DFT results

ordered Ba$_{2.5}$Sr$_{0.5}$Ti$_{2}$O$_{7}$ [Amm2, no. 38]
functional: DFT-HSE06
volume of the unit cell: 668.1 Å³
number of atoms in the cell: 48
volume per atom: 13.92 Å³

RuNiCuAl [P4mm]
functional: WC
volume of the unit cell (4 atoms): 48.71 Å³
volume per atom: 12.18 Å³

RePtSe$_{4}$ [P3m1, no. 156]
functional: rev-vdW-DF2
volume of the unit cell (Z = 1): 129.5 Å³

InAlSb2 [R3m]
functional: DFT-PBE
volume of the unit cell (hexagonal axes): 395.0 Å³
number of atoms in the cell: 12

LuLiTe$_{2}$ [P$\bar{3}$m1, no. 164]
functional: DFT-HSE06
volume of the unit cell (Z = 1): 110.3 Å³

Cu$_{2}$Co$_{4}$Ho$_{2}$P$_{5}$ [I4/mmm, no. 139]
functional: DFT-PBE
volume of the unit cell (26 atoms): 361.9 Å³
volume per atom: 13.92 Å³

CaGaGeH [P3m1]
functional: DFT-r2SCAN
volume of the unit cell: 69.98 Å³
number of formula units Z: 1

Sm₂CuS [No. 63]
functional: r2SCAN+rVV10
volume of the unit cell (16 atoms): 365.4 Å³

MgHo$_{4}$S$_{7}$ [Cm, no. 8]
functional: r2SCAN+rVV10
volume of the unit cell (24 atoms): 514.8 Å³

Ir$_{4}$YCa [F$\bar{4}$3m, no. 216]
functional: DFT-HSE06
volume of the unit cell (24 atoms): 423.8 Å³

SrCdNi4O8 [Imm2]
functional: PBE+U
volume of the unit cell: 371.6 Å³
number of formula units Z: 2

Al$_{5}$AsTe$_{4}$ [Immm, no. 71]
functional: PET-OMAD-S (machine-learned potential)
volume of the unit cell: 455.6 Å³
number of atoms in the cell: 20

PbCuSr [I4$_{1}$md, no. 109]
functional: PET-MAD-S 1.6 (machine-learned potential)
volume of the unit cell (Z = 4): 334.9 Å³

HfSnO3 [P21/c]
functional: DFT-r2SCAN
volume of the unit cell: 282.2 Å³
number of formula units Z: 4
volume per atom: 14.11 Å³

FeGa6Ge2 [P-62m]
functional: DFT-PBEsol
volume of the unit cell: 146.3 Å³
number of atoms in the cell: 9

Nd$_{5}$CSe$_{4}$ [I4/m, no. 87]
functional: r2SCAN+rVV10
volume of the unit cell (Z = 2): 502.0 Å³

CsIO4 [I41/a]
functional: DFT-r2SCAN
volume of the unit cell: 520.3 Å³
number of atoms in the cell: 24

TcMoLaSrO$_{6}$ [P2$_{1}$, no. 4]
functional: r2SCAN+U
volume of the unit cell (Z = 2): 258.2 Å³

Co4N [Pm-3m]
functional: DFT (LDA)
volume of the unit cell: 48.27 Å³
number of formula units Z: 1

Ba3Fe2O7 [I4/mmm]
functional: r2SCAN+U
volume of the unit cell (24 atoms): 334.6 Å³

VMnLiO$_{4}$ [Cmcm, no. 63]
functional: DFT-HSE06
volume of the unit cell: 317.0 Å³
number of atoms in the cell: 28

MgHf$_{2}$B$_{6}$ [R$\bar{3}$m, no. 166]
functional: PET-OMAD-S (machine-learned potential)
volume of the unit cell (hexagonal axes): 261.0 Å³
number of atoms in the cell: 27
volume per atom: 9.666 Å³

Pb5S2I6 [C2/m]
functional: rVV10
volume of the unit cell (26 atoms): 955.7 Å³

NiFe$_{3}$Nb$_{2}$ [P6$_{3}$/mmc, no. 194]
functional: DFT-r2SCAN
volume of the unit cell (12 atoms): 159.4 Å³
volume per atom: 13.28 Å³

Nb$_{2}$Mg$_{2}$S$_{7}$ [C2/m, no. 12]
functional: DFT-r2SCAN
volume of the unit cell: 546.5 Å³
number of atoms in the cell: 22

PbCdSe$_{2}$ [P$\bar{4}$m2, no. 115]
functional: MACE-MPA-0 (machine-learned potential)
volume of the unit cell (Z = 1): 141.9 Å³

BaSrSn [P-62m]
functional: DFT-r2SCAN
volume of the unit cell: 374.0 Å³
number of formula units Z: 3

NbTa$_{2}$N$_{3}$ [Amm2, no. 38]
functional: SevenNet-l3i5 (machine-learned potential)
volume of the unit cell: 132.2 Å³
number of formula units Z: 2

Nb$_{2}$ZrYGe$_{2}$ [P4mm, no. 99]
functional: PET-MAD-S 1.6 (machine-learned potential)
volume of the unit cell: 120.5 Å³
number of atoms in the cell: 6

PtSrN [P4$_{2}$/mmc, no. 131]
functional: DFT-r2SCAN
volume of the unit cell: 112.7 Å³
number of atoms in the cell: 6
volume per atom: 18.78 Å³

Tl$_{2}$AcSr [Amm2, no. 38]
functional: DFT-r2SCAN
volume of the unit cell (Z = 2): 290.7 Å³

Fe$_{6}$Sr$_{5}$O$_{18}$ [P$\bar{6}$m2, no. 187]
functional: DFT-r2SCAN
volume of the unit cell: 341.9 Å³
number of atoms in the cell: 29